Computed values

formula & space group & method & conventional cell volume [Å³] & number of formula units Z \\
\hline
monoclinic aluminum indium gallium arsenide Al$_{5}$In$_{3}$Ga$_{2}$As$_{10}$ & Pm & r²SCAN & 487.9 & 1 \\